DFT results

Formula & Space group & Theory & Result \\
\hline
LaMnZr2N4 & Cmcm & r2SCAN & occupation n_4d per Zr atom 2.3; mean energy of the filled zirconium 4d states measured from the Fermi level -4.10 eV; occupation n_2p per N atom 4.1; mean energy of the filled nitrogen 2p states measured from the Fermi level -4.49 eV \\
Br2I2K2Zn & Ama2, #40 & r2SCAN+rVV10 & occupation n_4p per Br atom 5.7; VBM-referenced center of mass of the occupied Br 4p partial DOS -1.46 eV \\
Ba2CaCr2F14 & P2/c, #13 & r2SCAN+U & occupation n_5p per Ba atom 5.9; VBM-referenced center of mass of the occupied Ba 5p partial DOS -9.52 eV; occupation n_3d per Cr atom 3.7; VBM-referenced center of mass of the occupied Cr 3d partial DOS -3.42 eV; occupation n_2p per F atom 5.6; VBM-referenced center of mass of the occupied F 2p partial DOS -2.84 eV \\
YMgPt4Si2 & Amm2 & r2SCAN & occupation n_4d per Y atom 2.3; mean energy of the filled yttrium 4d states measured from the Fermi level -3.15 eV; occupation n_5d per Pt atom 9.0; mean energy of the filled platinum 5d states measured from the Fermi level -3.81 eV; occupation n_3p per Si atom 2.9; mean energy of the filled silicon 3p states measured from the Fermi level -4.71 eV \\
MnO7P2Zn & P-1, #2 & r2SCAN+U & occupation n_3d per Zn atom 10; VBM-referenced center of mass of the occupied Zn 3d partial DOS -4.92 eV; occupation n_3d per Mn atom 5.2; VBM-referenced center of mass of the occupied Mn 3d partial DOS -2.19 eV; occupation n_3p per P atom 1.1; VBM-referenced center of mass of the occupied P 3p partial DOS -6.69 eV \\
Hf2PdAg3 & P4mm & r2SCAN & occupation n_5d per Hf atom 3.1; mean energy of the filled hafnium 5d states measured from the Fermi level -2.61 eV; occupation n_4d per Pd atom 9.2; mean energy of the filled palladium 4d states measured from the Fermi level -3.63 eV; occupation n_4d per Ag atom 9.7; mean energy of the filled silver 4d states measured from the Fermi level -5.65 eV \\
Bi3Li2S6Tl & C2/m, #12 & r2SCAN & occupation n_3p per S atom 4.8; VBM-referenced center of mass of the occupied S 3p partial DOS -2.67 eV \\
PdRhSn6 & C2/m, #12 & r2SCAN & occupation n_5p per Sn atom 2.5; mean energy of the filled tin 5p states measured from the Fermi level -3.47 eV \\
BH3NaO10P2V & C2/c, #15 & r2SCAN+U & occupation n_3p per P atom 1.1; VBM-referenced center of mass of the occupied P 3p partial DOS -6.88 eV; occupation n_2p per O atom 5.0; VBM-referenced center of mass of the occupied O 2p partial DOS -4.72 eV \\
AlGaGeMg & R3m, #160 & r2SCAN & occupation n_4s per Ga atom 1.3; mean energy of the filled gallium 4s states measured from the Fermi level -5.85 eV; occupation n_4p per Ga atom 2.5; mean energy of the filled gallium 4p states measured from the Fermi level -2.87 eV; occupation n_3p per Al atom 2.0; mean energy of the filled aluminum 3p states measured from the Fermi level -4.34 eV \\
Cl6HgRbSc & P-31c, #163 & r2SCAN+rVV10 & occupation n_4p per Rb atom 6.0; VBM-referenced center of mass of the occupied Rb 4p partial DOS -8.52 eV; occupation n_5d per Hg atom 10; VBM-referenced center of mass of the occupied Hg 5d partial DOS -4.94 eV; occupation n_3d per Sc atom 1.5; occupation n_3p per Cl atom 5.6 \\
Ag3Au4Ga & I4/mmm, #139 & r2SCAN & occupation n_4p per Ga atom 2.4; mean energy of the filled gallium 4p states measured from the Fermi level -4.18 eV \\